Calculated properties

Formula & Symmetry & Functional & Result \\
\hline
IrLuH$_3$ & Cmcm & r2SCAN & formation energy -0.70 eV atom⁻¹ \\
Ga$_6$Ni$_6$Sc & Immm & r2SCAN & principal EFG component V$_{zz}$ at the Sc site -1.86 ×10²¹ V/m²; η of the EFG at Sc 0.18; magnitude of the Sc quadrupole coupling constant 9.91 MHz; highest ν$_{NQR}$(Sc) 2.12 MHz \\